Calculated properties

K7Ba8InNb8S32 (P1, No. 1)
functional: HSEsol
unit-cell volume: 1594 Å³
number of atoms in the cell: 56
volume per atom: 28.47 Å³

Zr2Hf2CoIrSi4 (C222, No. 21)
functional: r²SCAN
unit-cell volume (20 atoms): 338.4 Å³